Computed values

Task: estimate the PBE+D3(BJ) result for a nanosheet of HfSSe (C2/m) (1 layer).
Answer: cleaving energy 0.40 J/m^2

Task: estimate the rev-vdW-DF2 result for a nanosheet of CrMnP2S6 (C2) (2 layers).
Answer: cleaving energy 0.32 J/m^2